SiTe2 (space group Pa-3, cubic) was studied in r2SCAN+rVV10, where its density equals 6.088 g/cm³, its average distance from each atom to its closest neighbor equals 2.775 Å, its unit-cell parameter a equals 6.761 Å and its closest interatomic contact involving silicon equals 2.775 Å. Measurements on SiTe2 (phase not stated) find a density of 4.39 g/cm³.

Within PBEsol, RhBi2 (space group P31m, trigonal) is found to have a density of 11.70 g/cm³, a formation energy with respect to competing phases of 41 meV per atom and an electronic density of states at the Fermi level N(EF) of 0.52 per eV per atom. In experiments on RhBi2 (β), the density is 11.6 g/cm³ (pycnometric).

Within PBEsol, Hf6Pb3C4 (space group P6_3/mmc, hexagonal) is found to have a density of 13.00 g/cm³, a formation energy with respect to competing phases of 39 meV per atom and an electronic density of states at the Fermi level N(EF) of 0.42 per eV per atom.

a-Hf0.7Si0.3Ox was studied in r2SCAN+rVV10 (remark: a learned potential made the glass), where its density equals 7.18 g/cm³.